formula & space group & theory & result \\
\hline
orthorhombic NbPdSi & Pnma, orthorhombic & PET-OMAD-S (machine-learned potential) & cell volume 177.4 Å³; number of formula units Z 4; volume per atom 14.79 Å³ \\
cubic Hf13Mo3N16 & Pm-3m, cubic & r2SCAN meta-GGA & volume of the unit cell (Z = 2) 727.0 Å³ \\
monoclinic Cl5Cs2In3 & C2/m, monoclinic & r2SCAN+rVV10 & unit-cell volume (Z = 2) 668.2 Å³ \\
orthorhombic Pb3Se4Sn & Pmm2, orthorhombic & PET-OMAD-S (machine-learned potential) & volume of the conventional unit cell 223.9 Å³; number of atoms in the cell 8 \\
orthorhombic AgBr3Cl3Cs2In & Fmm2, orthorhombic & r2SCAN meta-GGA & conventional cell volume 1260 Å³; number of atoms in the cell 40 \\
orthorhombic Ge2Sc & Cmcm, orthorhombic & r2SCAN+rVV10 & cell volume V 218.2 Å³; number of atoms in the cell 12 \\
tetragonal Au2Ge2Sr & P4/nmm, tetragonal & DFT (PBEsol) & unit-cell volume (Z = 2) 210.4 Å³; volume per atom 21.04 Å³ \\
ZrCoBi & F-43m & PET-OMAD-S (machine-learned potential) & cell volume (Z = 4) 231.2 Å³ \\
monoclinic HgI3Li & C2/m, monoclinic & PET-OMat-S (machine-learned potential) & unit cell volume 753.3 Å³; number of atoms in the cell 20; volume per atom 37.66 Å³ \\
hexagonal SiW & P-6m2, hexagonal & DFT (PBE) & conventional cell volume 30.17 Å³; number of formula units Z 1 \\
TmCsTe2 & R-3m & MACE-MPA-0 (machine-learned potential) & unit-cell volume (hexagonal axes) 472.2 Å³; number of formula units Z 3 \\
GdZnGa & P63mc & r2SCAN meta-GGA & unit cell volume 122.5 Å³; number of formula units Z 2 \\